{"formula": "CoNi5", "sg": "C2/m", "case": "-2% biaxial strain in the (001) plane", "xc": "PBEsol+DMFT", "linear specific heat coefficient γ [mJ/(mol K²)]": 127.80}
{"formula": "tetragonal FeSmSi", "sg": "P4/nmm, No. 129", "xc": "PBEsol+DMFT", "linear specific heat coefficient γ [mJ/(mol K²)]": 8.562}
{"formula": "tetragonal In2Rh2LaB", "sg": "P4/mmm, No. 123", "xc": "PBEsol+DMFT", "linear specific heat coefficient γ [mJ/(mol K²)]": 17.418}
{"formula": "tetragonal Ga2Ti4VTa", "sg": "I4/mmm, No. 139", "case": "(001)-plane biaxial strain: +2%, cell clamped out of plane", "xc": "PBEsol+DMFT", "linear specific heat coefficient γ [mJ/(mol K²)]": 74.896}
{"formula": "orthorhombic OsTi3", "sg": "Immm, No. 71", "xc": "PBEsol+DMFT", "linear specific heat coefficient γ [mJ/(mol K²)]": 12.648}
{"formula": "orthorhombic NiZrGe", "sg": "Pnma, No. 62", "xc": "PBEsol+DMFT", "linear specific heat coefficient γ [mJ/(mol K²)]": 1.782}
{"formula": "L12 Co3Ta", "case": "(111) plane strained biaxially by +1.6%", "xc": "PBEsol+DMFT", "linear specific heat coefficient γ [mJ/(mol K²)]": 12.180}
{"formula": "cubic VTa", "sg": "Pm-3m, No. 221", "case": "(1+1) SL", "xc": "PBEsol+DMFT", "linear specific heat coefficient γ [mJ/(mol K²)]": 10.264}
{"formula": "rhombohedral ZnRh2Ba", "sg": "R-3m, No. 166", "xc": "PBEsol+DMFT", "linear specific heat coefficient γ [mJ/(mol K²)]": 6.544}
{"formula": "monoclinic Nb2Hf2B3", "sg": "C2/m, No. 12", "xc": "PBEsol+DMFT", "linear specific heat coefficient γ [mJ/(mol K²)]": 6.811}
{"formula": "monoclinic PtMo2VSe8", "sg": "P2/m, No. 10", "xc": "PBEsol+DMFT", "linear specific heat coefficient γ [mJ/(mol K²)]": 42.76}
{"formula": "cubic RuTi3(110) slab", "sg": "Fm-3m, No. 225", "case": "6.6 Å thin film", "xc": "PBEsol+DMFT", "linear specific heat coefficient γ [mJ/(mol K²)]": 24.328}